DFT results

r²SCAN+U predicts that orthorhombic CoFeF$_6$ in Imma, No. 74 has a volume of the conventional unit cell of 539.8 Å³ and a number of formula units Z of 4. r²SCAN+rVV10 gives SnVO3F in Pmn21 a volume of the unit cell of 137.5 Å³ and a number of atoms in the cell of 12. SevenNet-l3i5 (machine-learned potential) gives orthorhombic V$_2$Ru$_2$PtAu$_3$ in Fmmm, No. 69 a cell volume (Z = 4) of 492.9 Å³. GGA-PBEsol predicts that SrOsIrSe6 in P312 has a conventional cell volume (Z = 1) of 207.7 Å³. r²SCAN gives orthorhombic ordered In$_{0.25}$Ga$_{0.75}$P in Pmm2, No. 25 a cell volume of 172.1 Å³ and a number of atoms in the cell of 8. r²SCAN+rVV10 predicts that triclinic CaLaThB$_3$N$_6$ in P-1, No. 2 has a unit cell volume (24 atoms) of 295.0 Å³. PET-OMat-S (machine-learned potential) gives monoclinic PtNi$_7$ in C2/m, No. 12 a unit cell volume of 183.6 Å³, a number of formula units Z of 2 and a volume per atom of 11.47 Å³. r²SCAN predicts that TaRhIrZn in I-4m2 has a unit-cell volume of 117.4 Å³ and a number of atoms in the cell of 8.